CsRbHOCl (space group Cm), neutral V_H center, 30-atom cell / HSEsol / calculated energy gap between occupied and unoccupied states: 3.266 eV / total spin moment m_s of the cell: 1 μB / maximum site-projected spin moment: 0.750 μB
CoPd2Al3 (space group P4/mmm) / r²SCAN / palladium electric field gradient (V_zz): -0.33 ×10²¹ V/m² / η_Q(Pd): 0.00 / absolute value of eQV_zz/h at the palladium nucleus: 5.29 MHz / highest Pd NQR frequency: 1.59 MHz
Mg3Ca (space group Pm-3m) / WC / minimum optical phonon frequency ω_min at the Γ point (imaginary modes negative): 153.5 cm-1
GeNb2O7 (space group Pnna) / r2SCAN+rVV10 / average volume per atom: 11.0 Å³ per atom
Sn2As2Te5 (space group P-3m1) / optB86b-vdW / average volume per atom: 29.6 Å³ per atom
BiFe4SbO9 (space group Pmc2_1) / r2SCAN+U / largest atomic magnetic moment: 3.95 μB / saturation magnetisation μ_0M_s: 0.00 T / ferromagnetic stabilization energy relative to the lowest competing magnetic order: -193.5 meV per magnetic atom
Ca2LaRh (space group Cmcm) / isotropic Eliashberg theory in r2SCAN / isotropic Eliashberg T_c (r2SCAN, SOC-corrected where applicable): 0.0 K
BaTa2O6 (space group P-31m) / r²SCAN / minimum optical phonon frequency ω_min at the Γ point (imaginary modes negative): 26.68 cm-1 / Tr(κ_L)/3 at room temperature: 3.833 W/(m·K) / phonon thermal conductivity perpendicular to the c-axis at room temperature: 4.675 W/(m·K) / phonon thermal conductivity along the c-axis at room temperature: 2.148 W/(m·K) / directionally averaged lattice thermal conductivity at room temperature without isotope scattering: 3.837 W/(m·K)
Li2CoAgH6 (space group P-3m1) / r2SCAN shifted to the HSE06 gap / real part of the refractive index at 589 nm with the electric field perpendicular to c: 2.03 / refractive index n_c at 589 nm: 2.30
C11b WSi2 / r²SCAN / r2SCAN resistivity of a square wire of width 8 nm at room temperature: 25.3 μΩ-cm
La2MnPt4Si3 (space group P-4m2) / r²SCAN (remark: metallic, and in good metals electrons carry most of the heat) / K/G: 3.07 / speed of sound (longitudinal): 4.38 km s⁻¹ / transverse sound velocity: 2.09 km s⁻¹ / mean sound speed: 2.35 km s⁻¹ / Θ_D: 264 K / κ_L,min: 0.68 W/(m·K)
ZrNi4As2 (space group P4_2/mnm) / r²SCAN / ρ_calc: 8.58 g/cc / energy above the lowest-energy combination of other phases: -14 meV atom⁻¹ / atomisation energy per atom: 4.86 eV per atom / density of states at the Fermi level: 0.74 per eV per atom